Sn3S3Se2Te in P3m1, on the lattice of Zr3S3Se2Te | rVV10 (remark: without LO-TO splitting) | top optical phonon 315 cm-1
ZnPdLaCa in Amm2 | r2SCAN meta-GGA | absorption of a small sphere in water (400 to 700 nm) 29 μm²/μm³ | absorption of a small sphere in water (700 to 1350 nm) 5.4 μm²/μm³
In6MgCl8 in R-3 | r²SCAN+rVV10 | electron density of states mass 5.1 m_e | effective density of conduction states at 300 K 2.9e+20 per cm³ | distance to the next conduction band 0.09 eV | hole mass 1.7 m_e | hole density of states mass 5.6 m_e | effective density of valence states at 300 K 3.3e+20 per cm³
Sn2SiGe3 in P3m1 | r2SCAN meta-GGA | lowest optical phonon at the zone centre (negative if imaginary) 44.70 cm⁻¹
AlN, Ti_i center | r²SCAN with HSE06 band edges | transition level above valence band (+4/+3) 1.05 eV | transition level below conduction band (+4/+3) 4.54 eV | transition level above valence band (+3/+2) 2.34 eV | transition level below conduction band (+3/+2) 3.26 eV | transition level above valence band (+2/+1) 3.96 eV | transition level below conduction band (+2/+1) 1.64 eV
SnCd2Pb2S5 in I4mm, -1% (110) biaxial strain | DFT (PBEsol) | volume 22.7 Å³/atom
RbMnICl2 in P21/m | r²SCAN+U+rVV10 | energy above hull 64 meV/atom | density 3.32 g/cm³ | formation energy with spin-orbit coupling -1.617 eV/atom
Y2Pd4Ga3Ge in P-4m2 | r2SCAN meta-GGA | volume 18.3 Å³/atom
Al3ZnZr2 in P63/mmc | r2SCAN meta-GGA | reflectance (450 nm) 52 % | reflectance (550 nm) 53 % | reflectance (633 nm) 55 % | reflectance (650 nm) 55 %
SnHgAg2Te2S2 in Fmm2, conduction electrons | r²SCAN + SOC (remark: The undoped crystal's own electrons and holes change the coefficient by 10 μV/K or more up to 10¹⁸ per cm³ at 300 K, up to 10¹⁹ at 600 K and up to 10²⁰ at 900 K, and the second set's often at heavier doping and lower temperature too. Those values hang on the overlap, and on giving electrons and holes the same relaxation time. r2SCAN can close a real gap. HSE06 gives these bands a gap of 0.29 eV) | highest power factor over relaxation time (with a coefficient of at least 100 microvolt per K, 600 K) 6.7 ×10¹⁰ W/(m K² s) | highest power factor over relaxation time (with a coefficient of at least 100 microvolt per K, 900 K) 17 ×10¹⁰ W/(m K² s)
CsNbS3 in P21/m | r²SCAN + SOC | r2SCAN gap with the coupling 0.95 eV
LiMgPdSn-type GaNiFeMn | r²SCAN + SOC | orbital moments (spins along a, Mn) 0.008 μB | orbital moments (spins along a, Fe) 0.040 μB | orbital moments (spins along a, Ni) 0.021 μB